Calculations on ordered HfSe2Br1.5Cl0.5 (P1) with rVV10 yield a unit cell volume of 274.3 Å³ and a number of atoms in the cell of 10. With DFT (r2SCAN), we obtain for LiLa2AuO2Te2 (P-4m2) a unit cell volume (8 atoms) of 173.7 Å³. Calculations on ordered HgSe0.25S0.75 (P-43m) with DFT (r2SCAN) yield a cell volume of 215.0 Å³, a number of atoms in the cell of 8 and a volume per atom of 26.88 Å³. Calculations on Sc3Te2Se2 (C2/m) with r2SCAN+rVV10 yield a unit cell volume of 358.5 Å³, a number of atoms in the cell of 14 and a volume per atom of 25.61 Å³. Calculations on Cs2Sr2STe2 (C2/m) with DFT (r2SCAN) yield a conventional cell volume of 657.9 Å³ and a number of formula units Z of 2. Calculations on rock salt ZrN (Fm-3m) with DFT (r2SCAN) yield a volume of the conventional unit cell (8 atoms) of 96.55 Å³. Calculations on Sc4CoRu2In (R-3m) with DFT (r2SCAN) yield a unit cell volume (hexagonal axes) of 420.5 Å³, a number of formula units Z of 3 and a volume per atom of 17.52 Å³. With DFT (LDA), we obtain for Cs3KAu4 (Pm-3m) a unit-cell volume of 315.4 Å³ and a number of formula units Z of 1. Calculations on Li3AgAu2At6 (P31m) with hybrid DFT (HSE06) yield a unit-cell volume of 445.6 Å³ and a number of atoms in the cell of 12. With vdW-DF2, we obtain for RbNCO (R3m) a conventional cell volume (hexagonal axes) of 278.5 Å³ and a number of formula units Z of 3. With MACE-MPA-0 (machine-learned potential), we obtain for Co21Ga2B6 (Fm-3m) a conventional cell volume (Z = 4) of 1150 Å³. Calculations on K2TiTeO6 (P4mm) with hybrid DFT (HSE06) yield a volume of the unit cell (10 atoms) of 121.3 Å³ and a volume per atom of 12.13 Å³. With DFT (r2SCAN), we obtain for MgGa6Al3 (P21/m) a cell volume V of 344.0 Å³ and a number of atoms in the cell of 20. With PET-OMat-S (machine-learned potential), we obtain for Ga5P3Sb2 (Imm2) a unit cell volume of 483.6 Å³, a number of formula units Z of 2 and a volume per atom of 24.18 Å³. Calculations on Ti2NbSn (Cmcm) with DFT (r2SCAN) yield a unit cell volume of 287.7 Å³, a number of atoms in the cell of 16 and a volume per atom of 17.98 Å³. With r2SCAN+rVV10, we obtain for CsYZnTe2Se (Cmcm) a cell volume V of 789.6 Å³ and a number of atoms in the cell of 24. Calculations on La2Y68Hf3Mo11O144 (P-1) with DFT (r2SCAN) yield a volume of the conventional unit cell (228 atoms) of 3083 Å³. Calculations on Cs2NpSe4 (I4/mmm) with r2SCAN+rVV10 yield a unit cell volume (14 atoms) of 521.6 Å³ and a volume per atom of 37.26 Å³. With DFT (r2SCAN), we obtain for InSb3(PO4)6 (Pc) a volume of the unit cell (Z = 2) of 863.6 Å³ and a volume per atom of 12.70 Å³. With r2SCAN+rVV10, we obtain for Ba8PtGa2 (C2/m) a unit-cell volume of 1065 Å³ and a number of atoms in the cell of 22. Calculations on NaTiO2 (Pmmn) with DFT (r2SCAN) yield a unit cell volume of 84.40 Å³, a number of atoms in the cell of 8 and a volume per atom of 10.55 Å³. Calculations on ordered Sn0.25Ge0.25Si0.5O2 (Imm2) with MACE-MPA-0 (machine-learned potential) yield a conventional cell volume of 230.2 Å³ and a number of atoms in the cell of 24. With DFT (r2SCAN), we obtain for Na3NiO3 (P-1) a unit cell volume of 188.0 Å³, a number of atoms in the cell of 14 and a volume per atom of 13.43 Å³. Calculations on MnTi3N4 (P4/mmm) with DFT (r2SCAN) yield a unit-cell volume (Z = 1) of 75.76 Å³. With PBE+U, we obtain for KFeTi2F11 (C2/m) a cell volume (30 atoms) of 432.9 Å³. Calculations on Y3Ni2Au (P4/mmm) with DFT-PBEsol yield a volume of the conventional unit cell of 119.1 Å³ and a number of formula units Z of 1. Calculations on Cs3NaPb2F9 (P-3m1) with DFT (r2SCAN) yield a unit cell volume (Z = 1) of 300.3 Å³. Calculations on W2IrRh (P4/mmm) with revTPSS yield a unit cell volume of 57.98 Å³ and a number of atoms in the cell of 4. With DFT (LDA), we obtain for Hf2Mg2C (R-3m) a unit cell volume (hexagonal axes) of 283.9 Å³ and a number of formula units Z of 3. With DFT (r2SCAN), we obtain for double perovskite La2NiIrO6 a unit cell volume of 248.4 Å³, a number of formula units Z of 2 and a volume per atom of 12.42 Å³. Calculations on CsI (Fm-3m) with revPBE yield a unit cell volume (8 atoms) of 481.3 Å³. With vdW-DF-cx, we obtain for V5Cu (Cmmm) a conventional cell volume of 154.4 Å³, a number of atoms in the cell of 12 and a volume per atom of 12.87 Å³.